formula & symmetry & observed & functional & result \\
\hline
CoNi2Cd & P4/mmm & - & GGA-PBEsol & elastic stiffness coefficient c12 99.85 GPa; elastic stiffness coefficient c13 147.1 GPa; elastic stiffness coefficient c33 206.1 GPa; elastic stiffness coefficient c44 97.06 GPa; largest local spin magnetic moment μ_spin 1.772 μB; Poisson's ratio from the Hill-averaged bulk and shear moduli 0.322 \\
MnRh & Pm-3m & MnRh (tetragonal CuAu (L1_0) type, P4/mmm): ordered moment = 2.3 μB (for Mn, 77 K, neutron diffraction) & GGA-PBEsol & elastic stiffness coefficient c12 164.5 GPa; elastic stiffness coefficient c44 121.9 GPa; largest local spin magnetic moment μ_spin 3.391 μB; Poisson's ratio from the Hill-averaged bulk and shear moduli 0.304; longitudinal acoustic velocity (polycrystalline average) 5.792 km/s; polycrystalline shear wave velocity 3.074 km/s \\